First-principles data

Task: estimate the r2SCAN result for Na4MnSn3S8 in R-3m.
Answer: E_F-referenced center of mass of the occupied S 3p partial DOS -3.64 eV